Simulation summary

MoMgPoO6 (#18) was studied in r2SCAN+rVV10, where its theoretical Eg equals 3.2 eV.
Within DFT (r2SCAN), cesium osmiamate (#62) is found to have a bulk elastic modulus of 18 GPa.